TiWN (space group P4/nmm, #129) was studied in LAK, where its computed bandgap energy equals 0.00 eV.
Na2Ti3O7 (space group P21/m, #11) was studied in r2SCAN meta-GGA, where its theoretical density equals 3.46 g/cm3, its signed distance to the hull of all other phases (positive above) equals 8 meV atom⁻¹ and its cohesive energy equals 6.03 eV atom⁻¹. Experimentally, it has a density of 3.507 g/cm³.
Within r2SCAN meta-GGA, CuAl2Si2N5 (space group P21) is found to have a volume per atom of 10.0 A^3/atom.
A thin (0001)-oriented layer of Rh3Si2 (thickness: approx. 10 Å) was studied in DFT (PBEsol), where its workfunction equals 4.64 eV.
Within DFT (PBE), AgBrCl8 (space group Pccm) is found to have a theoretical density of 1.83 g/cm3, a signed distance to the hull of all other phases (positive above) of 2 meV atom⁻¹ and a cohesive energy of 1.66 eV atom⁻¹.
Within DFT (PBE), Rb2PdBiAs (space group Amm2, #38) is found to have a ΔH_f of -0.43 eV atom⁻¹.
CaAlB4 (space group Cmmm) was studied in r2SCAN meta-GGA, where its magnetic moment per atom equals 0.00 μB per atom.
In2Te3 (space group R-3c, #167) was studied in r2SCAN+rVV10, where its magnetic moment per atom equals 0.00 μB per atom.
Within HSE06@PBE, CuAu-ordered GaAlN2 is found to have a computed bandgap energy of 4.16 eV.
Within r2SCAN+rVV10, Al(OH)3 (space group P31m) is found to have a theoretical density of 2.51 g/cm3 and a cohesive energy of 4.62 eV atom⁻¹. In experiments on Al(OH)3 (P21/c), the cohesive energy is 716.42 kcal/mol, or 4.4381 eV per atom (enthalpy of atomisation at 298.15 K). In experiments on Al(OH)3 (gibbsite, P21/c), the density is 2.42 g/cm³ (X-ray density).
LiCuTe (space group P4/nmm, #129) was studied in r2SCAN+D4, where its theoretical density equals 5.84 g/cm3 and its signed distance to the hull of all other phases (positive above) equals 43 meV atom⁻¹.
A sheet of SnCdBi4Te8 was studied in PBEsol+D3(BJ) (remark: doubtful), where its ionization energy equals 5.35 eV.